Simulation summary

Crystal  Symmetry  Theory  Result
MgZn<sub>2</sub>TeO<sub>6</sub>  C2/c  r2SCAN  C<sub>v</sub>(50 K) 29 J/(mol K); C<sub>v</sub>(100 K) 76 J/(mol K); C<sub>v</sub>(200 K) 146 J/(mol K); C<sub>v</sub>(298 K) 186 J/(mol K); C<sub>v</sub>(600 K) 229 J/(mol K); C<sub>v</sub>(1000 K) 242 J/(mol K)
Mo6AlGe  Pm-3  PBEsol+DMFT  γ 10.848 mJ/(mol K²)